Simulation summary

With r2SCAN, we obtain for Ba2Pt6GaAs in R-3m an energy above hull (E_hull) of 53 meV per atom, an E_coh per atom of 5.16 eV per atom, an electronic density of states at the Fermi level N(EF) of 0.42 per eV per atom, a bare linear specific-heat coefficient γb of 9.9 mJ/(mol K²), a volumetric mass density of 12.06 g/cm³ and a ΔHf (incl. SOC) of -0.727 eV per atom.
With r2SCAN, we obtain for Gd2ThMg in P4/mmm an energy above hull (E_hull) of 18 meV per atom, an E_coh per atom of 3.95 eV per atom, an electronic density of states at the Fermi level N(EF) of 0.67 per eV per atom, a bare linear specific-heat coefficient γb of 6.32 mJ/(mol K²), a volumetric mass density of 7.88 g/cm³ and a ΔHf (incl. SOC) of -0.030 eV per atom.
With r2SCAN, we obtain for La3Zr7Ir4 in C2/m an energy above hull (E_hull) of 83 meV per atom, an E_coh per atom of 6.29 eV per atom, an electronic density of states at the Fermi level N(EF) of 0.90 per eV per atom, a bare linear specific-heat coefficient γb of 29.7 mJ/(mol K²), a volumetric mass density of 9.24 g/cm³ and a ΔHf (incl. SOC) of -0.574 eV per atom.
With r2SCAN, we obtain for MnCo3P4 in Pm an energy above hull (E_hull) of 32 meV per atom, an E_coh per atom of 4.40 eV per atom, an electronic density of states at the Fermi level N(EF) of 0.19 per eV per atom, a bare linear specific-heat coefficient γb of 3.60 mJ/(mol K²) and a volumetric mass density of 6.51 g/cm³.